Computed values

With r²SCAN, we obtain for YPt2Sn2 (P21/m) a magnetization M of 0.0 Bohr magnetons per atom.
Calculations on Al3 Ce1 Ru4 (No. 229) with r²SCAN yield a magnetization M of 0.0 Bohr magnetons per atom.
With r²SCAN, we obtain for Al1 Ge2 Li1 Rh4 (No. 166) a magnetization M of 0.0 Bohr magnetons per atom.
With HSE, we obtain for AgAuO2 (C2/m) a magnetization M of 0.0 Bohr magnetons per atom.